{"formula": "orthorhombic Mg2MnN3", "sg": "#36", "xc": "r2SCAN shifted to the HSE06 gap", "static refractive index n(0)": 2.59, "clamped-ion dielectric permittivity ε(∞)": 6.73, "index of refraction n for 589 nm light": 2.93, "optical anisotropy Δn in the long-wavelength limit": 0.193, "birefringence at 589 nm": 0.290, "direct optical absorption onset E_onset at 1 μm⁻¹ [eV]": 1.85}
{"formula": "orthorhombic molybdic anhydride (MoO3)", "sg": "#33", "xc": "r2SCAN shifted to the HSE06 gap", "static refractive index n(0)": 2.34, "clamped-ion dielectric permittivity ε(∞)": 5.50, "index of refraction n for 589 nm light": 2.47, "optical anisotropy Δn in the long-wavelength limit": 0.219, "birefringence at 589 nm": 0.280, "reciprocal dispersive power": 14, "measured": "MoO3 (Pnma): refractive index 2.3, electronic permittivity 5.7"}
{"formula": "hexagonal TiH2Br3", "sg": "#194", "xc": "r2SCAN+U+rVV10 shifted to the HSE06 gap", "static refractive index n(0)": 1.92, "clamped-ion dielectric permittivity ε(∞)": 3.69, "index of refraction n for 589 nm light": 2.01, "optical anisotropy Δn in the long-wavelength limit": 0.158, "birefringence at 589 nm": 0.192, "direct optical absorption onset E_onset at 1 μm⁻¹ [eV]": 3.59}
{"formula": "monoclinic Pb2CoPuO8", "sg": "#10", "xc": "r2SCAN shifted to the HSE06 gap", "static refractive index n(0)": 2.44, "clamped-ion dielectric permittivity ε(∞)": 5.97, "index of refraction n for 589 nm light": 2.62, "optical anisotropy Δn in the long-wavelength limit": 0.348, "birefringence at 589 nm": 0.419, "direct optical absorption onset E_onset at 1 μm⁻¹ [eV]": 2.73}
{"formula": "orthorhombic C14H12CdO7", "sg": "#46", "xc": "r2SCAN+rVV10 shifted to the HSE06 gap", "static refractive index n(0)": 1.78, "clamped-ion dielectric permittivity ε(∞)": 3.15, "index of refraction n for 589 nm light": 1.83, "optical anisotropy Δn in the long-wavelength limit": 0.362, "birefringence at 589 nm": 0.427, "reciprocal dispersive power": 19}
{"formula": "orthorhombic AlBS3", "sg": "#36", "xc": "r2SCAN+rVV10 shifted to the HSE06 gap", "static refractive index n(0)": 2.39, "clamped-ion dielectric permittivity ε(∞)": 5.73, "index of refraction n for 589 nm light": 2.48, "optical anisotropy Δn in the long-wavelength limit": 0.125, "birefringence at 589 nm": 0.140, "reciprocal dispersive power": 24}
{"formula": "hexagonal SrAl2As2", "sg": "#194", "xc": "r2SCAN shifted to the HSE06 gap", "static refractive index n(0)": 3.10, "clamped-ion dielectric permittivity ε(∞)": 9.64, "index of refraction n for 589 nm light": 3.69, "optical anisotropy Δn in the long-wavelength limit": 0.068, "birefringence at 589 nm": 0.299, "direct optical absorption onset E_onset at 1 μm⁻¹ [eV]": 1.66}
{"formula": "rutile hafnium(IV) oxide", "xc": "r2SCAN shifted to the HSE06 gap", "static refractive index n(0)": 2.02, "clamped-ion dielectric permittivity ε(∞)": 4.07, "index of refraction n for 589 nm light": 2.05, "optical anisotropy Δn in the long-wavelength limit": 0.104, "birefringence at 589 nm": 0.109, "reciprocal dispersive power": 44, "measured": "HfO2 (phase not stated): refractive index 2.122 (at 589 nm), electronic permittivity 4 (refractive index squared)"}
{"formula": "Er2Te4SO14", "sg": "P-1", "xc": "r2SCAN shifted to the HSE06 gap", "static refractive index n(0)": 1.97, "clamped-ion dielectric permittivity ε(∞)": 3.87, "index of refraction n for 589 nm light": 2.01, "optical anisotropy Δn in the long-wavelength limit": 0.106, "birefringence at 589 nm": 0.117, "reciprocal dispersive power": 32}
{"formula": "monoclinic SrCoF4", "sg": "#4", "xc": "r2SCAN+U shifted to the HSE06 gap", "static refractive index n(0)": 1.50, "clamped-ion dielectric permittivity ε(∞)": 2.26, "index of refraction n for 589 nm light": 1.51, "optical anisotropy Δn in the long-wavelength limit": 0.024, "birefringence at 589 nm": 0.026, "reciprocal dispersive power": 80, "measured": "SrCoF4 (phase not stated): refractive index 1.477 (at 589 nm, least principal value)"}
{"formula": "tetragonal KBa2Ta3O10", "sg": "#123", "xc": "r2SCAN shifted to the HSE06 gap", "static refractive index n(0)": 1.97, "clamped-ion dielectric permittivity ε(∞)": 3.88, "index of refraction n for 589 nm light": 2.01, "optical anisotropy Δn in the long-wavelength limit": 0.042, "birefringence at 589 nm": 0.039, "reciprocal dispersive power": 33}
{"formula": "triclinic C13H14N2", "sg": "#2", "xc": "r2SCAN+rVV10 shifted to the HSE06 gap", "static refractive index n(0)": 1.79, "clamped-ion dielectric permittivity ε(∞)": 3.20, "index of refraction n for 589 nm light": 1.85, "optical anisotropy Δn in the long-wavelength limit": 0.356, "birefringence at 589 nm": 0.422, "reciprocal dispersive power": 17}
{"formula": "orthorhombic MgZnPtO4", "sg": "#74", "xc": "r2SCAN shifted to the HSE06 gap", "static refractive index n(0)": 2.16, "clamped-ion dielectric permittivity ε(∞)": 4.68, "index of refraction n for 589 nm light": 2.23, "optical anisotropy Δn in the long-wavelength limit": 0.136, "birefringence at 589 nm": 0.143, "direct optical absorption onset E_onset at 1 μm⁻¹ [eV]": 3.59}
{"formula": "tetragonal CsPaV2O7", "sg": "#123", "xc": "r2SCAN shifted to the HSE06 gap", "static refractive index n(0)": 2.25, "clamped-ion dielectric permittivity ε(∞)": 5.07, "index of refraction n for 589 nm light": 2.45, "optical anisotropy Δn in the long-wavelength limit": 0.077, "birefringence at 589 nm": 0.027, "direct optical absorption onset E_onset at 1 μm⁻¹ [eV]": 2.48}
{"formula": "monoclinic Cs2Ag3Br5", "sg": "#12", "xc": "r2SCAN+rVV10 shifted to the HSE06 gap", "static refractive index n(0)": 1.91, "clamped-ion dielectric permittivity ε(∞)": 3.64, "index of refraction n for 589 nm light": 1.96, "optical anisotropy Δn in the long-wavelength limit": 0.020, "birefringence at 589 nm": 0.023, "reciprocal dispersive power": 23}
{"formula": "rhombohedral CaCeAs2", "sg": "#166", "xc": "r2SCAN+rVV10 shifted to the HSE06 gap", "static refractive index n(0)": 3.51, "clamped-ion dielectric permittivity ε(∞)": 12.3, "index of refraction n for 589 nm light": 4.75, "optical anisotropy Δn in the long-wavelength limit": 0.323, "birefringence at 589 nm": 0.474, "direct optical absorption onset E_onset at 1 μm⁻¹ [eV]": 1.61}
{"formula": "C30H28S2", "sg": "P-1", "xc": "r2SCAN+rVV10 shifted to the HSE06 gap", "static refractive index n(0)": 1.99, "clamped-ion dielectric permittivity ε(∞)": 3.96, "index of refraction n for 589 nm light": 2.23, "optical anisotropy Δn in the long-wavelength limit": 0.865, "birefringence at 589 nm": 1.348, "direct optical absorption onset E_onset at 1 μm⁻¹ [eV]": 2.86}
{"formula": "monoclinic PrBr2Cl", "sg": "#11", "xc": "r2SCAN+rVV10 shifted to the HSE06 gap", "static refractive index n(0)": 2.03, "clamped-ion dielectric permittivity ε(∞)": 4.12, "index of refraction n for 589 nm light": 2.08, "optical anisotropy Δn in the long-wavelength limit": 0.059, "birefringence at 589 nm": 0.065, "reciprocal dispersive power": 27}
{"formula": "Rb4RuO4", "sg": "C2/m", "xc": "r2SCAN shifted to the HSE06 gap", "static refractive index n(0)": 1.91, "clamped-ion dielectric permittivity ε(∞)": 3.64, "index of refraction n for 589 nm light": 2.09, "optical anisotropy Δn in the long-wavelength limit": 0.274, "birefringence at 589 nm": 0.377, "direct optical absorption onset E_onset at 1 μm⁻¹ [eV]": 2.12}
{"formula": "YInGa2S6", "sg": "C2/c", "xc": "r2SCAN shifted to the HSE06 gap", "static refractive index n(0)": 2.45, "clamped-ion dielectric permittivity ε(∞)": 5.99, "index of refraction n for 589 nm light": 2.62, "optical anisotropy Δn in the long-wavelength limit": 0.053, "birefringence at 589 nm": 0.076, "direct optical absorption onset E_onset at 1 μm⁻¹ [eV]": 2.55}
{"formula": "C26H28CoF2N4O10", "sg": "P-1", "xc": "r2SCAN+rVV10 shifted to the HSE06 gap", "static refractive index n(0)": 1.66, "clamped-ion dielectric permittivity ε(∞)": 2.76, "index of refraction n for 589 nm light": 1.69, "optical anisotropy Δn in the long-wavelength limit": 0.284, "birefringence at 589 nm": 0.305, "reciprocal dispersive power": 41}
{"formula": "orthorhombic Sr6Br5Cl7", "sg": "#38", "xc": "r2SCAN+rVV10 shifted to the HSE06 gap", "static refractive index n(0)": 1.65, "clamped-ion dielectric permittivity ε(∞)": 2.71, "index of refraction n for 589 nm light": 1.67, "optical anisotropy Δn in the long-wavelength limit": 0.038, "birefringence at 589 nm": 0.041, "reciprocal dispersive power": 41}
{"formula": "Ba5OS4", "sg": "I4", "xc": "r2SCAN+rVV10 shifted to the HSE06 gap", "static refractive index n(0)": 2.09, "clamped-ion dielectric permittivity ε(∞)": 4.35, "index of refraction n for 589 nm light": 2.18, "optical anisotropy Δn in the long-wavelength limit": 0.010, "birefringence at 589 nm": 0.010, "reciprocal dispersive power": 15}
{"formula": "triclinic C26H28O4", "sg": "#2", "xc": "r2SCAN+rVV10 shifted to the HSE06 gap", "static refractive index n(0)": 1.84, "clamped-ion dielectric permittivity ε(∞)": 3.40, "index of refraction n for 589 nm light": 1.95, "optical anisotropy Δn in the long-wavelength limit": 0.612, "birefringence at 589 nm": 0.826, "direct optical absorption onset E_onset at 1 μm⁻¹ [eV]": 3.46}
{"formula": "AgCuGaF6", "sg": "C2/c", "xc": "r2SCAN shifted to the HSE06 gap", "static refractive index n(0)": 1.54, "clamped-ion dielectric permittivity ε(∞)": 2.37, "index of refraction n for 589 nm light": 1.57, "optical anisotropy Δn in the long-wavelength limit": 0.076, "birefringence at 589 nm": 0.103, "reciprocal dispersive power": 19}
{"formula": "orthorhombic Mg3PtH6", "sg": "#36", "xc": "r2SCAN shifted to the HSE06 gap", "static refractive index n(0)": 2.75, "clamped-ion dielectric permittivity ε(∞)": 7.58, "index of refraction n for 589 nm light": 3.30, "optical anisotropy Δn in the long-wavelength limit": 0.098, "birefringence at 589 nm": 0.341, "direct optical absorption onset E_onset at 1 μm⁻¹ [eV]": 2.24}
{"formula": "orthorhombic RuOF2", "sg": "#29", "xc": "r2SCAN+rVV10 shifted to the HSE06 gap", "static refractive index n(0)": 2.63, "clamped-ion dielectric permittivity ε(∞)": 6.90, "index of refraction n for 589 nm light": 3.19, "optical anisotropy Δn in the long-wavelength limit": 0.069, "birefringence at 589 nm": 0.272, "direct optical absorption onset E_onset at 1 μm⁻¹ [eV]": 2.32}
{"formula": "cubic Rb3IrH6", "sg": "#225", "xc": "r2SCAN shifted to the HSE06 gap with spin–orbit coupling", "static refractive index n(0)": 1.81, "clamped-ion dielectric permittivity ε(∞)": 3.26, "index of refraction n for 589 nm light": 1.85, "reciprocal dispersive power": 29, "direct optical absorption onset E_onset at 1 μm⁻¹ [eV]": 4.96, "computed blueshift of the absorption onset from the bandgap [eV]": 0.81}
{"formula": "Li2MnSn3O8", "sg": "R-3m", "xc": "r2SCAN+U shifted to the HSE06 gap", "static refractive index n(0)": 1.83, "clamped-ion dielectric permittivity ε(∞)": 3.37, "index of refraction n for 589 nm light": 1.87, "optical anisotropy Δn in the long-wavelength limit": 0.024, "birefringence at 589 nm": 0.023, "direct optical absorption onset E_onset at 1 μm⁻¹ [eV]": 4.61}
{"formula": "C15H10BF2NO", "sg": "P-1", "xc": "r2SCAN+rVV10 shifted to the HSE06 gap", "static refractive index n(0)": 1.95, "clamped-ion dielectric permittivity ε(∞)": 3.80, "index of refraction n for 589 nm light": 2.09, "optical anisotropy Δn in the long-wavelength limit": 0.741, "birefringence at 589 nm": 0.968, "reciprocal dispersive power": 6.6}
{"formula": "triclinic Ba2Co(AsO4)2", "sg": "#2", "xc": "r2SCAN+U shifted to the HSE06 gap", "static refractive index n(0)": 1.73, "clamped-ion dielectric permittivity ε(∞)": 3.00, "index of refraction n for 589 nm light": 1.75, "optical anisotropy Δn in the long-wavelength limit": 0.045, "birefringence at 589 nm": 0.048, "reciprocal dispersive power": 48}
{"formula": "triclinic C14H20CuN4O12Zn", "sg": "#2", "xc": "r2SCAN+rVV10 shifted to the HSE06 gap", "static refractive index n(0)": 1.86, "clamped-ion dielectric permittivity ε(∞)": 3.46, "index of refraction n for 589 nm light": 1.98, "optical anisotropy Δn in the long-wavelength limit": 0.460, "birefringence at 589 nm": 0.587, "direct optical absorption onset E_onset at 1 μm⁻¹ [eV]": 3.22}